We ran r2SCAN+U on Fe6OF11 (Cm) and found that its ΔHf is -2.4 eV/atom.
When C24H28Ni2 (P-1) is calculated with r2SCAN+rVV10, the ΔHf is 0.0 eV/atom.
We ran r2SCAN+rVV10 on LaAgSe2 (Cc) and found that its ΔHf is -1.4 eV/atom.
We ran r2SCAN+U on AlVWO6 (P-31c) and found that its ΔHf is -2.6 eV/atom.
When NaLiSe (P4/nmm) is calculated with DFT (PBEsol), the ΔHf is -1.2 eV/atom.
When Nb3MoSe8 (Pm) is calculated with rev-vdW-DF2, the ΔHf is -0.8 eV/atom.
When SnTaNbO6 (Cm) is calculated with DFT (LDA) (remark: doubtful: it includes the strain energy of another functional's geometry), the ΔHf is -2.7 eV/atom.
We ran DFT (r2SCAN) on La3Ru4Ir4B6 (Fmmm) and found that its ΔHf is -0.7 eV/atom.